Calculations on Fe3Co4Si in P4/mmm with r²SCAN yield a total magnetic moment of 15.56 μB/formula unit.

With r2SCAN+rVV10, we obtain for Sc6Co4NiPd in I4/mmm (remark: another spin order may be lower) a total magnetic moment of 1.75 μB/formula unit.

With r2SCAN+rVV10, we obtain for Ba2GeTe4 in I-42m a total magnetic moment of 0.00 μB/formula unit.

With r²SCAN, we obtain for tungsten diarsenide (WAs2) in C2/m a total magnetic moment of 0.00 μB/formula unit.

With r²SCAN, we obtain for Sc3In in Pmmn a total magnetic moment of 1.9 μB/formula unit.

Calculations on Ba6RhSe2Br3 in C2/m with r2SCAN+rVV10 yield a total magnetic moment of 1.72 μB/formula unit.

With PBE+D3(BJ), we obtain for Re2Se3Te in P3m1 a total magnetic moment of 0.30 μB/formula unit.

With r²SCAN, we obtain for AuAl in Pnma a total magnetic moment of 0.00 μB/formula unit.